We ran r²SCAN+rVV10 on triclinic OsClF3 (space group P-1, no. 2) and found that its net spin moment is 0.00 Bohr magnetons per atom.